Calculated properties

Task: estimate the DFT-PBEsol result for Ni2Pd11InTe4 [P4/mmm].
Answer: bulk modulus 120 GPa

Q: What does r²SCAN+rVV10 give for FeSn23Ge8Te32 [Cm]?
A: The bulk modulus is 37 GPa.